Computed values

ordered ZnSe0.75S0.25 (R3m, #160), selenium 3d core state, reference: 2H-NbSe2, in space group 194 by r2SCAN → core-electron binding energy (CEBE) measured from the VB top 53.49 eV, core-level shift 0.39 eV, initial-state BE shift -0.45 eV, final-state contribution to the CLS 0.84 eV